scandium hafnium gallium carbide (Sc₃HfGa₂C₂) (space group P3m1) was studied in SevenNet-l3i5 (machine-learned potential), where its unit cell volume equals 136.7 Å³ and its number of atoms in the cell equals 8.

Within MACE-MPA-0+D3(BJ) (machine-learned potential), SiGe₃O₈ (space group P3m1) is found to have a unit cell volume of 241.2 Å³ and a number of formula units Z of 1.